Calculated properties

orthorhombic La1 S4 Y2 (Cmcm) | r²SCAN | ε″ (interband, 0.5 eV) 8.8 | ε″ (interband, 0.75 eV) 13 | ε″ (interband, 1 eV) 7.6 | ε″ (interband, 1.25 eV) 3.9 | ε″ (interband, 1.5 eV) 2.1 | ε″ (interband, 2 eV) 1.1